According to r²SCAN, monoclinic Na2BiInS4 in No. 10 has a bismuth electric field gradient (Vzz) of 2.92 ×10²¹ V/m², a η of the EFG at Bi of 0.29, a magnitude of CQ(Bi) of 29.8 MHz, a highest nuclear quadrupole resonance frequency of bismuth of 4.94 MHz, an indium electric field gradient (Vzz) of 1.42 ×10²¹ V/m² and a η of the EFG at In of 0.21.

At the r²SCAN level, YMg2Au2Ga2 in R-3m shows an yttrium electric field gradient (Vzz) of 0.52 ×10²¹ V/m², a η of the EFG at Y of 0.00, a magnesium electric field gradient (Vzz) of -0.43 ×10²¹ V/m², a η of the EFG at Mg of 0.00, a magnitude of CQ(Mg) of 2.07 MHz and a highest nuclear quadrupole resonance frequency of magnesium of 0.620 MHz.

According to r2SCAN+rVV10, monoclinic RbLiHfSe3 in No. 11 has a rubidium electric field gradient (Vzz) of -3.01 ×10²¹ V/m², a η of the EFG at Rb of 0.73, a magnitude of CQ(Rb) of 9.72 MHz, a highest nuclear quadrupole resonance frequency of rubidium of 5.28 MHz, a lithium electric field gradient (Vzz) of 0.026 ×10²¹ V/m² and a η of the EFG at Li of 0.18.

According to r²SCAN, Ni10Ga6B in P-31m has a gallium electric field gradient (Vzz) of -6.10 ×10²¹ V/m², a η of the EFG at Ga of 0.93, a magnitude of CQ(Ga) of 25.2 MHz, a highest nuclear quadrupole resonance frequency of gallium of 14.3 MHz, a boron electric field gradient (Vzz) of -0.54 ×10²¹ V/m² and a η of the EFG at B of 0.00.

At the r2SCAN+U level, monoclinic BiCuIrO6 in No. 7 shows a bismuth electric field gradient (Vzz) of 19.7 ×10²¹ V/m², a η of the EFG at Bi of 0.41, a magnitude of CQ(Bi) of 201 MHz, a highest nuclear quadrupole resonance frequency of bismuth of 33.0 MHz, a copper electric field gradient (Vzz) of -20.0 ×10²¹ V/m² and a η of the EFG at Cu of 0.92.

At the r2SCAN+U level, trigonal TlV(SO4)2 in No. 147 shows a thallium electric field gradient (Vzz) of 6.46 ×10²¹ V/m², a η of the EFG at Tl of 0.00, a vanadium electric field gradient (Vzz) of 7.45 ×10²¹ V/m², a η of the EFG at V of 0.00, a magnitude of CQ(V) of 9.37 MHz and a highest nuclear quadrupole resonance frequency of vanadium of 2.01 MHz.

At the r²SCAN level, tetragonal BaCo2AsP in No. 107 shows a barium electric field gradient (Vzz) of -9.87 ×10²¹ V/m², a η of the EFG at Ba of 0.00, a magnitude of CQ(Ba) of 56.3 MHz, a highest nuclear quadrupole resonance frequency of barium of 28.2 MHz, a cobalt electric field gradient (Vzz) of -1.71 ×10²¹ V/m² and a η of the EFG at Co of 0.51.

At the r2SCAN+rVV10 level, tetragonal RaIn2Po4 in No. 97 shows a polonium electric field gradient (Vzz) of -85.2 ×10²¹ V/m² and a η of the EFG at Po of 0.07.